Calculated properties

Crystal	Space group	Theory	Remark	Result
monoclinic NdYCl3	C2/m	r2SCAN+rVV10	-	total magnetic moment μ_tot excluding 4f electrons 0.00 μB per formula unit
orthorhombic NdNiO3	-	r2SCAN+U	4f levels left out	total magnetic moment μ_tot excluding 4f electrons 1 μB per formula unit; μ₀M (excl. 4f moments) 0.21 T; spin polarization P at EF (%, excl. 4f moments) 100
C14 PrMn2	P63/mmc	DFT-r2SCAN	-	total magnetic moment μ_tot excluding 4f electrons 0.09 μB per formula unit; μ₀M (excl. 4f moments) 0.016 T; spin polarization P at EF (%, excl. 4f moments) -41
SmCr2B6	Immm	DFT-r2SCAN	-	total magnetic moment μ_tot excluding 4f electrons 0.00 μB per formula unit
PrCr2B6	Immm	DFT-r2SCAN	-	total magnetic moment μ_tot excluding 4f electrons 0.00 μB per formula unit
monoclinic Sm2RuGe2	C2/m	DFT-r2SCAN	-	total magnetic moment μ_tot excluding 4f electrons 0.29 μB per formula unit; μ₀M (excl. 4f moments) 0.031 T; spin polarization P at EF (%, excl. 4f moments) 38
orthorhombic BaHoCo4O7	Cmc21	r2SCAN+U	-	total magnetic moment μ_tot excluding 4f electrons 0.00 μB per formula unit
TbNi4Au	F-43m	DFT-r2SCAN	-	total magnetic moment μ_tot excluding 4f electrons 1.39 μB per formula unit; μ₀M (excl. 4f moments) 0.20 T; spin polarization P at EF (%, excl. 4f moments) -71
tetragonal SmFe4Al8	I4/mmm	DFT-r2SCAN	-	total magnetic moment μ_tot excluding 4f electrons 7.22 μB per formula unit; μ₀M (excl. 4f moments) 0.44 T; spin polarization P at EF (%, excl. 4f moments) -43